{"compound": "KBe4SbO7", "space_group": "P6_3mc", "method": "r2SCAN", "effective mass of holes in the a–b plane [mₑ]": 7.5, "m_h* (∥ c) [mₑ]": 2.2}
{"compound": "SrIrPdO6", "space_group": "P312", "method": "r2SCAN", "largest local magnetic moment (spin contribution) [Bohr magnetons]": 1.450}